Simulation summary

epsilon-silver vanadium oxide / a search for surface states (r2SCAN) / theoretical extent of unoccupied surface states into the band gap: 0.00 eV / theoretical energy by which filled surface states extend into the bandgap: 0.30 eV / theoretical energy range of the band gap covered by surface states: 0.30 eV